Calculated properties

Compound & Symmetry & Theory & Largest atomic moment [μB] & Magnetisation [T] & Size of the spin polarisation at Fermi level [%] & Lead of parallel spins over the best other order [meV per magnetic atom] & lab value \\
\hline
YCo2 & P4/nmm & PBE & 1.58 & 0.55 & 51 & 13 & YCo2 (amorphous): saturation moment per atom = 1.07 μB (approximate, moment per Co atom) \\